Computed values

crystal	symmetry	functional	result
Mg$_5$Sb	Cmmm	r²SCAN+D3(BJ)	conventional cell volume 263.7 Å³; number of atoms in the cell 12
La2SbTe	C2/m	LDA	conventional cell volume (8 atoms) 261.0 Å³
Ni4SiGe3	Pm	PBEsol	conventional cell volume (8 atoms) 102.5 Å³; volume per atom 12.81 Å³
C$_{12}$H$_{19}$BiCl$_2$N$_2$	P$\bar{1}$	r²SCAN+rVV10	conventional cell volume 748.8 Å³; number of formula units Z 2
TaNbS$_8$	P422	PET-MAD-S 1.6 (machine-learned potential)	conventional cell volume 188.1 Å³; number of formula units Z 1; volume per atom 18.81 Å³
ordered CuGaSe$_{0.5}$S$_{0.5}$Te	C2	AM05	conventional cell volume 373.7 Å³; number of atoms in the cell 16; volume per atom 23.35 Å³
La$_3$GdRuI$_5$	P1	r2SCAN	conventional cell volume (Z = 4) 1554 Å³; volume per atom 38.86 Å³
MgGa$_2$SnO$_6$	Pna2$_1$	r2SCAN	conventional cell volume 436.4 Å³; number of atoms in the cell 40
Ti$_2$Ge	I4/mcm	PBEsol	conventional cell volume (12 atoms) 189.5 Å³; volume per atom 15.79 Å³
carbon ditelluride	Pa$\bar{3}$	r²SCAN+D3(BJ)	conventional cell volume 432.5 Å³; number of formula units Z 4
RbAuF4	P4/mmm	LDA	conventional cell volume 110.6 Å³; number of atoms in the cell 6; volume per atom 18.43 Å³
Sr$_3$SnOSe$_4$	Pna2$_1$	r2SCAN	conventional cell volume (36 atoms) 955.1 Å³; volume per atom 26.53 Å³
Ba$_{11}$AlAs$_9$	Iba2	r²SCAN+rVV10	conventional cell volume 2798 Å³; number of formula units Z 4
AlTaTe	P4/nmm	PBEsol	conventional cell volume 115.9 Å³; number of atoms in the cell 6; volume per atom 19.32 Å³
cupric telluride	F$\bar{4}$3m	PBE	conventional cell volume (Z = 4) 205.0 Å³
AlGa$_3$Ge$_4$O$_{14}$	P1	SevenNet-0 (machine-learned potential)	conventional cell volume 272.6 Å³; number of formula units Z 1
CsTlSiTe3	C2/m	r²SCAN+rVV10	conventional cell volume (24 atoms) 922.1 Å³
TiZnRhGa	I$\bar{4}$m2	HSE06	conventional cell volume 113.9 Å³; number of formula units Z 2
Ba$_2$Zn$_2$AsSbF$_2$	P4mm	HSE06	conventional cell volume (Z = 1) 184.3 Å³
Cs$_2$TlYF$_6$	Fm$\bar{3}$m	r2SCAN	conventional cell volume 897.2 Å³; number of formula units Z 4
Ta3Ir5	Amm2	r2SCAN	conventional cell volume (16 atoms) 246.1 Å³
Al$_2$SiS	I$\bar{4}$2d	r2SCAN	conventional cell volume (16 atoms) 345.2 Å³
Cu$_2$ZnSnSeS$_3$	P1	PET-OMAD-S+D3(BJ) (machine-learned potential)	conventional cell volume 156.0 Å³; number of formula units Z 1
Ca$_8$InN$_4$	R$\bar{3}$m	PBEsol	conventional cell volume (hexagonal axes) 985.7 Å³; number of atoms in the cell 39; volume per atom 25.27 Å³
Y$_3$Pd$_2$Ge$_4$	C2/m	r2SCAN	conventional cell volume (Z = 2) 361.1 Å³; volume per atom 20.06 Å³
rhombohedral yttrium oxide fluoride	R$\bar{3}$m	PBEsol	conventional cell volume (hexagonal axes, Z = 6) 229.5 Å³; volume per atom 12.75 Å³
bismuth selenide iodide	Pnma	r²SCAN+rVV10	conventional cell volume 396.2 Å³; number of formula units Z 4
elemental cadmium	R$\bar{3}$m	PBE	conventional cell volume (hexagonal axes, 3 atoms) 70.92 Å³; volume per atom 23.64 Å³
Na2MnTeO6	P-31c	r²SCAN+rVV10	conventional cell volume (Z = 2) 234.2 Å³
MgInPTe	Pmn21	HSEsol	conventional cell volume (Z = 2) 228.9 Å³; volume per atom 28.61 Å³
TiW$_3$N$_4$	Imm2	r²SCAN+D3(BJ)	conventional cell volume (Z = 2) 158.3 Å³
Sr$_2$GeTcO$_6$	P4/mmm	r2SCAN	conventional cell volume (Z = 1) 117.6 Å³